Computed values

Mo3Ga(100) [Pm-3n] on top of germanium monosulfide (001) [Pnma] by r²SCAN+rVV10 => shortest nearest-neighbour distance across the interface 2.36 Å, interface dipole potential -0.59 eV
tantalum tetratelluride (110) [P4/mcc] on top of lanthanum oxide (110) [Ia-3] by r²SCAN+rVV10 => shortest nearest-neighbour distance across the interface 1.99 Å, interface dipole potential 0.38 eV
diiridium phosphide (100) [Fm-3m] on top of calcium sulfide (100) [Fm-3m] by r²SCAN+rVV10 => shortest nearest-neighbour distance across the interface 2.60 Å, interface dipole potential 2.01 eV
nickel disilicide (110) [Fm-3m] on top of lithium niobate (11-20) [R3c] by r²SCAN+rVV10 => shortest nearest-neighbour distance across the interface 1.68 Å
carbon(110) [Fd-3m] on top of rubidium hexachlorostannate (110) [Fm-3m] by r²SCAN+rVV10 => shortest nearest-neighbour distance across the interface 2.93 Å
Pm-3m RuAl(100) on Fm-3m CoO(100) by r²SCAN+rVV10 => shortest nearest-neighbour distance across the interface 2.06 Å, interface dipole potential 0.643 eV
antimony(0001) [R-3m] on top of cadmium selenide (111)A [F-43m] by r²SCAN+rVV10 => shortest nearest-neighbour distance across the interface 3.04 Å, interface dipole potential -0.395 eV
nickel monoaluminide (111) [Pm-3m] on top of molybdenum ditelluride (0001) [P63/mmc] by r²SCAN+rVV10 => shortest nearest-neighbour distance across the interface 2.52 Å, interface dipole potential 0.11 eV
Pnma TiSi(110) on Pm-3m BaSnO3(110) by r²SCAN+rVV10 => shortest nearest-neighbour distance across the interface 1.75 Å, interface dipole potential -0.21 eV
C2/c Pd5B2(100) on P3121 GeO2(10-10) by r²SCAN+rVV10 => shortest nearest-neighbour distance across the interface 1.33 Å
lanthanum monotelluride (100) [Fm-3m] on top of BaAu2P4(001) [Fddd] by r²SCAN+rVV10 => shortest nearest-neighbour distance across the interface 2.81 Å
P41212 SiO2(100) on Pnma SnS(100) by r²SCAN+rVV10 => shortest nearest-neighbour distance across the interface 2.02 Å